Y4Sb3O in P4/nmm | DFT (PBEsol) | volume 25.0 Å³/atom
Ba2SrAlGe2 in Ibam | r2SCAN meta-GGA | density 4.45 g/cm³
CdGa4As4S (11-20) surface in R3m | r2SCAN meta-GGA | surface ionization energy 5.34 eV
MoRh6In in P4/mmm | r2SCAN meta-GGA | shear modulus 123 GPa | Young's modulus 317 GPa | Poisson ratio 0.28 | density 11.8 g/cm³ | hydrostatic bulk modulus 244 GPa | universal anisotropy index 0.30
zinc-blende MgSe in F-43m | r²SCAN and r²SCAN+rVV10 | highest polar longitudinal frequency 345 cm-1
HfMoTa2O8 in P2/m, 2 + 2 superlattice | r²SCAN+D3(BJ) | density 8.237 g/cm³ | mean distance to the nearest neighbour 2.003 Å | lattice constant a 4.708 Å | lattice constant b 3.084 Å | lattice constant c 21.22 Å | β of the conventional cell 90.15 °
La8InBi5 in I-4 | r²SCAN+rVV10 (remark: metallic, and in good metals electrons carry most of the heat) | bulk over shear modulus 2.01 | longitudinal sound speed 3.29 km/s | transverse sound speed 1.80 km/s | mean sound speed 2.01 km/s | Debye temperature 184 K | minimum lattice thermal conductivity 0.36 W/(m K)
boron monoselenide in P-3m1 | HSE06 hybrid DFT | electronic permittivity 6.50 | refractive index 2.55 | birefringence 0.718 | reflectance below the gap 0.191 | electronic polarisability 5.09 Å³ per formula unit
Mg14MnBi in P-6m2, Cd_Mg defect (next to 2 Bi and 10 Mg), 1 out of 42 | r2SCAN meta-GGA | density of states within about 0.4 eV of the Fermi level 0.427 states/eV per atom | spin polarisation near the Fermi level -18.58 % | net spin moment of the cell 12.21 μB | largest spin moment on one atom 4.384 μB
In3Ga2AlAs6 in C222 | PBEsol+D3 (remark: doubtful: it includes the strain energy of another functional's geometry) | formation energy -0.26 eV/atom
La2RhGe in Amm2 | r2SCAN meta-GGA | resistivity times mean free path along worst axis 33.4 ×10⁻¹⁶ Ω m²
Bi2W2O9 in Pbcn, C_O defect, 8d site (0.25, 0.01, 0.41) | r²SCAN with HSE06 band edges (remark: further charges may be stable) | transition level above valence band (+4/-2) 2.52 eV | transition level below conduction band (+4/-2) 1.04 eV
LiLa(CN2)2 in P2_1/m, at T = 600 K | r2SCAN meta-GGA | cubic forces at classical thermal displacements percent of harmonic 22 | four phonon percent of heat carrying phonons scattering 30 | tunnelling percent of conductivity 27
CoPdO3 in R-3 | PBEsol+DMFT | largest lasting moment of a d shell in the paramagnet 0.497 μB | largest instantaneous moment of a d shell 1.390 μB | mass enhancement of the quasiparticles 1.788
Cs2TiSeS2 in Cmcm | r²SCAN+rVV10 shifted to the HSE06 gap | refractive index at 589 nm (along a) 2.29 | refractive index at 589 nm (along b) 2.47 | refractive index at 589 nm (along c) 3.13
Nd3MnGaS7 in P63 | r²SCAN and HSE06 (remark: signs depend on the cell's orientation) | piezoelectric stress coefficient (e14) -0.04 C/m² | piezoelectric stress coefficient (e15) 0.08 C/m² | piezoelectric stress coefficient (e31) 0.12 C/m² | piezoelectric stress coefficient (e33) -1.61 C/m²